{"compound": "FeGeTe3", "space_group": "R3m", "method": "r2SCAN+rVV10", "cell volume per atom [A^3/atom]": 26}
{"compound": "rhombohedral Ca₉Nb₇O₂₄", "space_group": "No. 148", "method": "DFT-PBEsol", "cell volume per atom [A^3/atom]": 12}
{"compound": "Ni3AgN", "space_group": "Pm-3m", "system": "+3% biaxial strain in the (001) plane", "method": "r2SCAN+SOC", "DOS within ~0.2 eV of EF [states/eV per atom]": 0.724, "largest on-site spin moment [μB]": 0.439, "maximum absolute m_orb over all atomic sites [μB]": 0.039}
{"compound": "tetragonal Ba₄Au₃Bi", "space_group": "No. 139", "method": "DFT (r2SCAN)", "unsigned quadrupole coupling constant (QCC) of Bi [MHz]": 28.4, "highest ν_NQR(Bi) [MHz]": 4.74}
{"compound": "orthorhombic Sr₂La₂MgMnO₈", "space_group": "No. 25", "method": "r2SCAN+U", "largest local spin moment inside an integration sphere [μB]": 2.54}
{"compound": "CdBr2", "space_group": "P63mc", "method": "r2SCAN+rVV10", "convex hull distance ΔE_hull [meV atom⁻¹]": 0.0, "E_coh [eV per atom]": 2.48, "ρ [g/cc]": 5.24, "experimental value": "CdBr2 (C19, R-3m): density = 5.192 g/cm³; CdBr2 (R-3m): cohesive energy = 155 kcal/mol"}
{"compound": "orthorhombic RhP", "space_group": "No. 62", "method": "DFT (r2SCAN)", "free-carrier plasma energy without interband screening [eV]": 3.38, "smallest principal value of unscreened ħω_p [eV]": 2.72, "first (lowest) plasmon energy [eV]": 21.89, "solar energy absorption of an opaque layer [%]": 53, "luminous transmittance of a 10 nm thick film [%]": 26, "width of the photon-energy range with hyperbolic dispersion [eV]": 0.00}
{"compound": "hexagonal Ti₄GeC₂Bi", "space_group": "No. 187", "method": "DFT (r2SCAN)", "cell volume per atom [A^3/atom]": 15}
{"compound": "monoclinic CrTi₂NbN₄", "space_group": "No. 8", "system": "↑↑↓", "method": "DFT (r2SCAN)", "remark": "doubtful: the cells may differ in a second way, such as a distortion that only some of them made, so their differences needn't come from the stated change", "DOS within ~0.4 eV of EF [states/eV per atom]": 0.367, "relative energy (ferromagnetic start = 0) [meV per Cr atom]": 20.10}
{"compound": "trigonal KAgTeCl₆", "space_group": "No. 149", "method": "r2SCAN+rVV10", "CBM effective mass [mₑ]": 2.00}
{"compound": "Al4Sb3As", "space_group": "R-3m", "system": "at 4.5 GPa", "method": "PET-MAD-S 1.6 (machine-learned potential)", "remark": "without LO-TO splitting", "ω_max(Γ) [cm⁻¹]": 294}
{"compound": "Sc2AgGa3", "space_group": "P3m1", "method": "DFT (r2SCAN)", "4p orbital population per Ga atom (occupied states)": 2.5, "occupied Ga 4p band center relative to the Fermi level [eV]": -3.02}